Calculated properties

Calculations on amorphous tin zirconium aluminum indium oxide (Zr/(Sn+Zr+Al+In) = 0.24, Al/(Sn+Zr+Al+In) = 0.17, In/(Sn+Zr+Al+In) = 0.12) with r2SCAN with HSE06's shift (remark: a learned potential made the glass) yield a computed optical band gap Eg from the Tauc plot of 3.402 eV and a refractive index (633 nm) of 2.028.
Calculations on amorphous tantalum germanium oxide (Ta0.78Ge0.22O2.39) with r2SCAN with HSE06's shift (remark: a learned potential made the glass) yield a computed optical band gap Eg from the Tauc plot of 4.714 eV and a refractive index (633 nm) of 2.016.
With r2SCAN with HSE06's shift, we obtain for amorphous silicon boron oxide (Si0.94B0.06O1.97) (remark: a learned potential made the glass) a computed optical band gap Eg from the Tauc plot of 8.222 eV and a refractive index (633 nm) of 1.462.
With r2SCAN with HSE06's shift, we obtain for amorphous aluminum hafnium titanium oxide (Hf/(Al+Hf+Ti) = 0.34, Ti/(Al+Hf+Ti) = 0.1) (remark: a learned potential made the glass) a computed optical band gap Eg from the Tauc plot of 4.461 eV and a refractive index (633 nm) of 1.936.
With r2SCAN with HSE06's shift, we obtain for amorphous Sn60Zn25W15 oxide (remark: a learned potential made the glass) a computed optical band gap Eg from the Tauc plot of 3.07 eV and a refractive index (633 nm) of 2.048.
Calculations on amorphous Sb-Se-Ge (34 at.% Se and 20 at.% Ge, balance Sb) with r2SCAN with HSE06's shift (remark: a learned potential made the glass; this method failed a lab check: Tauc gap, between like materials) yield a computed optical band gap Eg from the Tauc plot of 0.372 eV.
With r2SCAN with HSE06's shift, we obtain for amorphous Ge-Se-Sb (33 at.% Se and 18 at.% Sb, balance Ge) (remark: a learned potential made the glass; this method failed a lab check: Tauc gap, between like materials) a computed optical band gap Eg from the Tauc plot of 0.354 eV.
Calculations on amorphous aluminum titanium tantalum hafnium oxide (Ti/(Al+Ti+Ta+Hf) = 0.27, Ta/(Al+Ti+Ta+Hf) = 0.17, Hf/(Al+Ti+Ta+Hf) = 0.06) with r2SCAN with HSE06's shift (remark: a learned potential made the glass) yield a computed optical band gap Eg from the Tauc plot of 4.330 eV and a refractive index (633 nm) of 2.002.
With r2SCAN with HSE06's shift, we obtain for amorphous silicon boron titanium aluminum oxide (B/(Si+B+Ti+Al) = 0.31, Ti/(Si+B+Ti+Al) = 0.14, Al/(Si+B+Ti+Al) = 0.09) (remark: a learned potential made the glass) a computed optical band gap Eg from the Tauc plot of 4.659 eV and a refractive index (633 nm) of 1.582.
Calculations on amorphous hafnium tantalum niobium oxide (Ta/(Hf+Ta+Nb) = 0.19, Nb/(Hf+Ta+Nb) = 0.09) with r2SCAN with HSE06's shift (remark: a learned potential made the glass) yield a computed optical band gap Eg from the Tauc plot of 4.788 eV and a refractive index (633 nm) of 2.122.